SrNiBr6 (space group R-3m) was studied in vdW-DF2, where its volume of the conventional unit cell (hexagonal axes) equals 787.2 Å³ and its number of formula units Z equals 3. Zn5Ag3Al4 (space group Cm) was studied in HSE06 hybrid DFT, where its volume of the conventional unit cell equals 389.6 Å³ and its number of atoms in the cell equals 24. KTlPb2S3 (space group P-1) was studied in r²SCAN+rVV10, where its volume of the conventional unit cell (14 atoms) equals 420.8 Å³. Within optB88-vdW, ordered Si0.5Sn0.5 (space group R-3m) is found to have a volume of the conventional unit cell (hexagonal axes, 12 atoms) of 338.3 Å³. Within r2SCAN meta-GGA, FeAl2Ge (space group P63/mmc) is found to have a volume of the conventional unit cell of 110.9 Å³ and a number of atoms in the cell of 8. Sc4Si (space group P-1) was studied in r2SCAN meta-GGA, where its volume of the conventional unit cell equals 1550 Å³ and its number of formula units Z equals 14. Ga6P4AsSb (space group Cm) was studied in GFN1-xTB (tight binding), where its volume of the conventional unit cell (Z = 2) equals 568.2 Å³. TiSi (space group Cmmm) was studied in GGA-PBEsol, where its volume of the conventional unit cell (Z = 2) equals 56.61 Å³.